First-principles data

LDA gives SrAuZn2Si (Fmm2) a volume of the unit cell (20 atoms) of 376.9 Å³ and a volume per atom of 18.85 Å³.
r2SCAN gives Sc4HfZr3 (Pmn21) a cell volume of 381.4 Å³ and a number of formula units Z of 2.
r2SCAN+rVV10 predicts that La3PtSb (Pnma) has a unit cell volume of 627.8 Å³, a number of formula units Z of 4 and a volume per atom of 31.39 Å³.
PET-OMAD-S (machine-learned potential) gives Al3B3P4As2 (P3m1) a volume of the unit cell of 197.8 Å³ and a number of formula units Z of 1.
PET-OMat-S (machine-learned potential) gives rutile lead dioxide a unit cell volume of 89.08 Å³ and a number of atoms in the cell of 6.
PBE predicts that Li3TlTe3 (Pm-3m) has a unit cell volume (7 atoms) of 218.7 Å³.
PBE predicts that Co6MnO8 (R-3m) has a volume of the unit cell (hexagonal axes) of 443.3 Å³ and a number of atoms in the cell of 45.
PBEsol predicts that Nb3VC3 (R3m) has a unit cell volume (hexagonal axes) of 243.5 Å³ and a number of atoms in the cell of 21.
r2SCAN+rVV10 gives Sn3As3P (I213) a conventional cell volume (56 atoms) of 1502 Å³.
PET-MAD-S 1.6 (machine-learned potential) predicts that ZrNbSi2 (Immm) has a cell volume V of 135.8 Å³ and a number of formula units Z of 2.
SevenNet-0 (machine-learned potential) predicts that ZrTi3N2 (Amm2) has a unit cell volume (12 atoms) of 159.6 Å³ and a volume per atom of 13.30 Å³.
SevenNet-l3i5 (machine-learned potential) gives Hg2Sn2AsSb3 (P1) a volume of the conventional unit cell of 275.6 Å³ and a number of formula units Z of 1.